Simulation summary

## K2Cu3ScO6 [R-3m], double counting: following, kelvin: 600
PBEsol+DMFT at 600 K results
percentage of magnetic-ion-derived states at the poorer edge of the DMFT gap E$_g$, reported as 0 if E$_g$ is zero or set by a wide band: 0.0 %

## TiMnP [Pnma], double counting: fixed, kelvin: 600
PBEsol+DMFT at 600 K with a fixed double counting results
percentage of magnetic-ion-derived states at the poorer edge of the DMFT gap E$_g$, reported as 0 if E$_g$ is zero or set by a wide band: 0.0 %
average long-lived magnetic moment of the Mn atoms from DMFT: 1.5 μB

## NaTlMnO$_4$ [P$\bar{3}$m1], j: 0.38, double counting: following, kelvin: 600
PBEsol+DMFT at 600 K with J = 0.38 eV results
percentage of magnetic-ion-derived states at the poorer edge of the DMFT gap E$_g$, reported as 0 if E$_g$ is zero or set by a wide band: 0.0 %

## Li$_2$Co$_3$ [P4/nmm], double counting: fixed, kelvin: 600
PBEsol+DMFT at 600 K with a fixed double counting results
percentage of magnetic-ion-derived states at the poorer edge of the DMFT gap E$_g$, reported as 0 if E$_g$ is zero or set by a wide band: 0.0 %

## CsTi$_2$OTe$_2$ [P4/mmm], double counting: fixed, kelvin: 300
PBEsol+DMFT at 300 K with a fixed double counting results
percentage of magnetic-ion-derived states at the poorer edge of the DMFT gap E$_g$, reported as 0 if E$_g$ is zero or set by a wide band: 0.0 %

## corundum-type titanium sesquioxide [R$\bar{3}$c]
PBEsol+DMFT at 600 K results
percentage of magnetic-ion-derived states at the poorer edge of the DMFT gap E$_g$, reported as 0 if E$_g$ is zero or set by a wide band: 0.0 %

## Co$_2$Ni$_2$PdZn$_5$ [P4/mmm], double counting: fixed, kelvin: 600
PBEsol+DMFT at 600 K with a fixed double counting results
percentage of magnetic-ion-derived states at the poorer edge of the DMFT gap E$_g$, reported as 0 if E$_g$ is zero or set by a wide band: 0.0 %

## MnTcO$_3$ [R3c], double counting: following, kelvin: 600
PBEsol+DMFT at 600 K results
percentage of magnetic-ion-derived states at the poorer edge of the DMFT gap E$_g$, reported as 0 if E$_g$ is zero or set by a wide band: 66 %

## Co3O5Cl [P31m], double counting: following, kelvin: 600
PBEsol+DMFT at 600 K results
percentage of magnetic-ion-derived states at the poorer edge of the DMFT gap E$_g$, reported as 0 if E$_g$ is zero or set by a wide band: 0.0 %

## ZrMnIr$_2$ [Fm$\bar{3}$m], double counting: fixed, kelvin: 600
PBEsol+DMFT at 600 K with a fixed double counting results
percentage of magnetic-ion-derived states at the poorer edge of the DMFT gap E$_g$, reported as 0 if E$_g$ is zero or set by a wide band: 0.0 %

## MgMnVTe3 [P-6c2], double counting: following, kelvin: 600
PBEsol+DMFT at 600 K with no U on the anions results
percentage of magnetic-ion-derived states at the poorer edge of the DMFT gap E$_g$, reported as 0 if E$_g$ is zero or set by a wide band: 35 %

## AgMnF₃ [Pm3̄m, no. 221], double counting: following, kelvin: 600
PBEsol+DMFT at 600 K results
percentage of magnetic-ion-derived states at the poorer edge of the DMFT gap E$_g$, reported as 0 if E$_g$ is zero or set by a wide band: 0.0 %